Task: estimate the r2SCAN meta-GGA result for the vanadium manganese silicide V2Mn3Si (Cmmm, orthorhombic).
Answer: V 3d orbital occupancy per atom 3.9, centroid of the occupied V 3d PDOS (E_F = 0) -2.22 eV, Mn 3d orbital occupancy per atom 5.8, centroid of the occupied Mn 3d PDOS (E_F = 0) -2.90 eV, Si 3p orbital occupancy per atom 3.3 and centroid of the occupied Si 3p PDOS (E_F = 0) -4.25 eV

Q: What does r2SCAN meta-GGA give for Ti4AgIn3 intermetallic (I4/mmm, tetragonal)?
A: The Ti 3d orbital occupancy per atom is 2.9, the centroid of the occupied Ti 3d PDOS (E_F = 0) is -1.53 eV, the Ag 4d orbital occupancy per atom is 9.7, the centroid of the occupied Ag 4d PDOS (E_F = 0) is -5.24 eV, the In 5s orbital occupancy per atom is 1.1 and the centroid of the occupied In 5s PDOS (E_F = 0) is -6.32 eV.

Task: estimate the r2SCAN meta-GGA result for Li2GeWO6 (R3).
Answer: O 2p orbital occupancy per atom 5.0 and centre of gravity of the occupied O 2p states with respect to the top of the valence band -2.05 eV

Task: estimate the r2SCAN+rVV10 result for C8H8Cl2N4Zn (Ccce).
Answer: H 1s orbital occupancy per atom 0.7, centre of gravity of the occupied H 1s states with respect to the top of the valence band -6.22 eV, Cl 3p orbital occupancy per atom 5.7 and centre of gravity of the occupied Cl 3p states with respect to the top of the valence band -0.74 eV

Task: estimate the r2SCAN meta-GGA result for La3IrAg intermetallic (P-1, triclinic).
Answer: La 5d orbital occupancy per atom 2.2, centroid of the occupied La 5d PDOS (E_F = 0) -1.84 eV, La 4f orbital occupancy per atom 0.2, centroid of the occupied La 4f PDOS (E_F = 0) -1.97 eV, Ir 5d orbital occupancy per atom 7.9 and centroid of the occupied Ir 5d PDOS (E_F = 0) -2.88 eV

Task: estimate the r2SCAN meta-GGA result for the strontium nickel platinum germanide SrNiPtGe2 (I-4m2, tetragonal).
Answer: Ge 4p orbital occupancy per atom 3.2 and centroid of the occupied Ge 4p PDOS (E_F = 0) -3.44 eV

Task: estimate the r2SCAN meta-GGA result for Ca2Zn4In3Al intermetallic (P-4m2, tetragonal).
Answer: Al 3p orbital occupancy per atom 2.8 and centroid of the occupied Al 3p PDOS (E_F = 0) -2.92 eV

Q: What does r2SCAN meta-GGA give for HoRh2B2C (I4/mmm, tetragonal)?
A: The C 2p orbital occupancy per atom is 3.4 and the centroid of the occupied C 2p PDOS (E_F = 0) is -4.36 eV.